First-principles data

AlMgLa3SrO8 (Amm2) / r²SCAN / unit cell volume (28 atoms) 368.2 Å³
Au2Lu (P6/mmm) / PET-OMat-S (machine-learned potential) / unit cell volume (Z = 1) 63.15 Å³ / volume per atom 21.05 Å³
MoTi3Si2 (Fmm2) / r²SCAN / unit-cell volume 360.9 Å³ / number of atoms in the cell 24
Mn2Sr3Sb2Te2 (R-3m) / r2SCAN+rVV10 / cell volume V (hexagonal axes, Z = 3) 860.2 Å³ / volume per atom 31.86 Å³
Sn3Be4Li8Ge (P-43m) / LDA / cell volume 214.6 Å³ / number of formula units Z 1
ZnLa2BaSe5 (I4/mcm) / SG4 / cell volume V (Z = 4) 939.4 Å³
Zn3La2Ca (P4/mmm) / LDA / cell volume 142.1 Å³ / number of atoms in the cell 6 / volume per atom 23.68 Å³
NiAs-type SnPt (P6_3/mmc) / WC / volume of the conventional unit cell 80.46 Å³ / number of formula units Z 2
SnNi2Sr2Si3 (Cm) / SevenNet-0 (machine-learned potential) / conventional cell volume (32 atoms) 642.3 Å³ / volume per atom 20.07 Å³
Ni2Mn (Pnma) / r²SCAN / unit cell volume (Z = 4) 139.0 Å³ / volume per atom 11.58 Å³
rock-salt ZrC (Fm-3m) / PBEsol / volume of the conventional unit cell (Z = 4) 102.1 Å³
InRu2W (P4/mmm) / PBEsol / unit cell volume 61.91 Å³ / number of formula units Z 1 / volume per atom 15.48 Å³